First-principles data

optB88-vdW gives perovskite KZnF3 a unit-cell volume of 68.75 Å³, a number of atoms in the cell of 5 and a volume per atom of 13.75 Å³.
r2SCAN meta-GGA predicts that Na4Li8Sn3Sb (#186) has a unit-cell volume of 693.1 Å³ and a number of atoms in the cell of 32.
rev-vdW-DF2 gives α-GeS a unit-cell volume of 167.3 Å³, a number of formula units Z of 4 and a volume per atom of 20.91 Å³.
GGA-PBEsol predicts that Heusler FeCo2Ge (#225) has a unit-cell volume of 180.2 Å³, a number of atoms in the cell of 16 and a volume per atom of 11.26 Å³.
PET-MAD-S 1.6 (machine-learned potential) predicts that Li9Ge4 (P63/mmc) has a unit-cell volume (26 atoms) of 404.4 Å³.
r2SCAN meta-GGA predicts that CaTmBC2 (#107) has a unit-cell volume of 144.4 Å³, a number of atoms in the cell of 10 and a volume per atom of 14.44 Å³.
GGA-PBEsol gives Ni2AgIn2 (#156) a unit-cell volume of 83.14 Å³, a number of atoms in the cell of 5 and a volume per atom of 16.63 Å³.
r2SCAN meta-GGA gives Sn(PO4)(OH)·H2O (#2) a unit-cell volume (Z = 2) of 241.3 Å³.